First-principles data

r2SCAN run on Al7La2 [P-3m1] finished: ε at σ_max in tension = 18 %, ideal tensile strength along the c axis = 9.42 GPa